Simulation summary

r²SCAN+rVV10 gives BiBaO2Cl (space group Cmcm) an interband spacing to the next-higher band at the electron band edge of 0.82 eV, a smallest energy separation to the next band among states near the valence band maximum of 0.39 eV, a minimum eigenvalue of the hole effective-mass tensor of 1.33 mₑ, a highest hole effective mass in any crystal direction of 29.63 mₑ, a splitting between the spin-up and spin-down valence band maxima of 0.00 eV and a VB1–VB2 splitting at the VBM of 0.46 eV. r²SCAN+rVV10 predicts that Mo2ZrO8 (space group P-31c) has an interband spacing to the next-higher band at the electron band edge of 0.00 eV, a smallest energy separation to the next band among states near the valence band maximum of 0.00 eV, a minimum eigenvalue of the hole effective-mass tensor of 5.76 mₑ, a highest hole effective mass in any crystal direction of 14.16 mₑ, a splitting between the spin-up and spin-down valence band maxima of 0.00 eV and a VB1–VB2 splitting at the VBM of 0.01 eV.